Computed values

At the r²SCAN level, GeReO4 (space group C2/m, monoclinic) shows a formation energy per atom of -1.7 eV atom⁻¹.
At the r²SCAN+rVV10 level, Tl2BaNb2O7 (space group C2/m) shows a formation energy per atom of -2.6 eV atom⁻¹.
According to PBEsol, the Li-Zr-Pd-Ga compound LiZrPdGa (space group F-43m, cubic) has a formation energy per atom of -0.7 eV atom⁻¹.
At the PBEsol level, C3Si5 (space group R3m) shows a formation energy per atom of 0.0 eV atom⁻¹.
According to r²SCAN+rVV10, the Ta-Ru-Cd compound TaRu2Cd (space group Fm-3m, cubic) has a formation energy per atom of -0.1 eV atom⁻¹.
According to r²SCAN, the indium vanadium selenide InV4Se8 (space group F-43m, cubic) has a formation energy per atom of -0.9 eV atom⁻¹.
According to r²SCAN, the Ti-Pd-Al compound TiPd5Al4 (space group P4/mmm, tetragonal) has a formation energy per atom of -0.8 eV atom⁻¹.
At the LAK level, the silver cadmium gallium sulfide AgCd2GaS4 (space group Pmn21, orthorhombic) shows a formation energy per atom of -0.8 eV atom⁻¹.